RbBiS$_2$O$_8$ in R$\bar{3}$, rhombohedral / r²SCAN / in-plane (ab) electron effective mass: 1.7 m₀ / electron mass parallel to the c-axis: 3.3 m₀